Calculated properties

Formula & Symmetry & System & Method & Remark & Result & measured \\
\hline
amorphous aluminum strontium oxide (Al0.72Sr0.28O1.36) & - & - & r2SCAN+rVV10 & a learned potential made the glass; this method failed its lab check; its conductivities tend to be low & Allen-Feldman thermal conductivity (100 K) 0.435 W/(m K); Allen-Feldman thermal conductivity (150 K) 0.623 W/(m K); Allen-Feldman thermal conductivity (200 K) 0.759 W/(m K); Allen-Feldman thermal conductivity (250 K) 0.857 W/(m K); Allen-Feldman thermal conductivity (400 K) 1.02 W/(m K); Allen-Feldman thermal conductivity (500 K) 1.07 W/(m K) & - \\
TiGeO4(100) surface & Cmmm & O-terminated, with TiGeO2 beneath, from the bulk band edges & HSE06 & - & surface electron affinity 5.7 eV & - \\
rhombohedral B13C2(0001) deposited on tetragonal NbGa3(101) & - & - & r2SCAN+rVV10 & - & work of separation 3.82 J/m²; shortest distance across 2.15 Å & - \\
CsRbMgI4 & P2_1/m & - & r2SCAN+rVV10 & - & quadrupole coupling size (Rb) 7.30 MHz; highest NQR line (Rb) 3.77 MHz; field gradient Vzz (Mg) -0.25 ×10²¹ V/m²; field gradient's asymmetry (Mg) 0.04; quadrupole coupling size (Mg) 1.20 MHz; highest NQR line (Mg) 0.361 MHz & - \\
NaPaN2 & R-3m & - & r2SCAN & - & formation energy -1.4 eV/atom & - \\
BaLa4Sb5 & Immm & - & r2SCAN+rVV10 & - & nearest neighbours (La–Sb) 3.21 Å; nearest neighbours (Ba–Sb) 3.31 Å & - \\
CsYP2Se7 & C2 & - & r2SCAN+rVV10 & - & nearest neighbours (P–Se) 2.18 Å; nearest neighbours (Y–Se) 2.85 Å; nearest neighbours (Cs–Se) 3.66 Å & - \\
SnPt4Se10 & P-3m1 & neutral Se-on-Pt antisite (site 2 of 2), 45-atom cell, from the pure elements & rev-vdW-DF2 & doubtful: it includes the strain energy of another functional's geometry & formation energy 1.4 eV & - \\
La5GeSe4 & I4/m & - & r2SCAN+rVV10 & - & plasma frequency 4.15 eV; rms Fermi velocity 6.51 ×10⁵ m/s; resistivity times mean free path 19.2 ×10⁻¹⁶ Ω m²; lowest plasma frequency 4.01 eV; highest plasma frequency 4.42 eV; resistivity times mean free path along best axis 16.9 ×10⁻¹⁶ Ω m² & - \\
BaYAuTe3 & Pnma & - & r2SCAN+rVV10 & - & formation energy -1.5 eV/atom & - \\
Zn2Mo3O8(10-10) surface & P6_3mc & terminated by 2 O, with Zn2O2 beneath, from the bulk band edges & r2SCAN+U & - & surface electron affinity 4.2 eV & Zn2Mo3O8 (P63mc): surface electron affinity 4.4 eV (film) \\
CaPa2Se6 & C2/m & - & r2SCAN+rVV10 & - & energy above hull 61 meV/atom; cohesive energy 5.19 eV/atom; density 5.49 g/cm³; formation energy with spin-orbit coupling -1.640 eV/atom & - \\
BaPdSi(100) surface & P2_13 & Pd-terminated, with Ba beneath & r2SCAN & - & surface energy 1.0 J/m2 & - \\
Cu4AuSn & C2 & - & PBEsol & - & theoretical band gap 0.0 eV & - \\
CoInSn3 & C2/m & - & r2SCAN & - & colour CIELAB (L*) 86; colour CIELAB (a*) 0.00; colour CIELAB (b*) 0.00; colour CIELAB (C*) 0.00 & - \\
Sr2B5O9(OH)·H2O & P1 & - & r2SCAN shifted to the HSE06 gap & - & onset of direct absorption at 1 per μm 7.35 eV; theoretical onset above band gap 0.40 eV; onset of direct absorption at 10 per μm 8.52 eV; direct absorption at 589 nm 0.00 per μm; efficiency of an ideal solar cell 0.5 μm thick by direct absorption 0.0 % & - \\
amorphous Ti-doped ZrO2 (16 cation % Ti) & - & - & r2SCAN & a learned potential made the glass & static dielectric constant 24.721 & - \\
monoclinic Nb6C5(110) deposited on tetragonal Sr2ZnN2(001) & - & - & r2SCAN+rVV10 & - & shortest distance across 2.04 Å; interface dipole 2.71 eV & - \\
Ag3In(AsO4)2 & C2/m & CB electrons & HSE06 + spin-orbit coupling & - & highest power factor over relaxation time (300 K) 2.3 ×10¹⁰ W/(m K² s); highest power factor over relaxation time (600 K) 6.5 ×10¹⁰ W/(m K² s); highest power factor over relaxation time (900 K) 12 ×10¹⁰ W/(m K² s) & - \\
B2 MnNi & Pm-3m & - & r2SCAN & - & theoretical band gap 0.0 eV & MnNi (L1_0, P4/mmm): band gap 0 eV (a metal, no gap) \\
La3Cu3Ga & Cmcm & - & r2SCAN & - & unscreened plasma energy of free electrons 2.55 eV; least unscreened plasma energy over polarisations 2.21 eV; lowest plasmon 12.18 eV; plasmonic quality −ε1/ε2 at 633 nm 0.44; sunlight absorbed by an opaque piece 36 %; daylight through a 10 nm film 26 % & - \\
LaCuW2O8 & P-1 & - & r2SCAN & - & energy above hull 13 meV/atom; cohesive energy 6.34 eV/atom; density 7.10 g/cm³; formation energy with spin-orbit coupling -2.459 eV/atom & - \\
Ra2NpS6 & P4_2/nmc & - & r2SCAN+rVV10 & - & effective density of valence states at 300 K 1.1e+20 per cm³; distance to the next valence band of its spin 0.00 eV; distance to the valence top of the other spin 0.23 eV & - \\
SrCu2ZnAl & Imm2 & - & r2SCAN & - & electrons per atom (filled shells, Cu 3d) 9.8; band centre from the Fermi level (filled shells, Cu 3d) -3.07 eV; electrons per atom (filled shells, Zn 3d) 10; band centre from the Fermi level (filled shells, Zn 3d) -7.48 eV; electrons per atom (filled shells, Al 3p) 3.0; band centre from the Fermi level (filled shells, Al 3p) -2.51 eV & - \\
BaInMoF6 & P-3 & - & r2SCAN+U & - & shear modulus 11.6 GPa; Young's modulus 30.9 GPa; Poisson ratio 0.33; density 4.82 g/cm³; hydrostatic bulk modulus 19.4 GPa; universal anisotropy index 2.7 & - \\
TlBi & P21/m & - & r2SCAN & - & shear modulus 10 GPa; Young's modulus 26 GPa & - \\
CsNaHfO3 & Cmcm & absolute temperature 600 K & r2SCAN & - & lattice thermal conductivity within one 100 nm grain (a) 1.5 W/(m K); lattice thermal conductivity within one 100 nm grain (b) 1.0 W/(m K); lattice thermal conductivity within one 100 nm grain (c) 2.8 W/(m K) & - \\
InGa2Sb3 & Cc & 121Sb Mössbauer spectrum & r2SCAN+rVV10 & - & mean isomer shift against InSb 0.62 mm/s & - \\
Zr2GaSi & P2_1/m & - & r2SCAN & - & states at the Fermi level per eV per atom of its element (Zr 4d) 0.68; states at the Fermi level per eV per atom of its element (Ga 4s) 0.005; states at the Fermi level per eV per atom of its element (Ga 4p) 0.092; states at the Fermi level per eV per atom of its element (Si 3p) 0.060 & - \\
Ta2CoAl3 & R-3m & (01-12) surface, ending in half a plane of Al over Ta & r2SCAN & - & tensile surface stress averaged over directions 3.5 N/m & - \\
Zr4AuGe & P4/mcc & - & r2SCAN & - & states at Fermi level with spin-orbit coupling 0.95 per eV per atom & - \\
Ca2IrZn3 & P6_3/mmc & - & r2SCAN & - & quadrupole coupling size (Zn) 13.9 MHz; highest NQR line (Zn) 3.71 MHz & - \\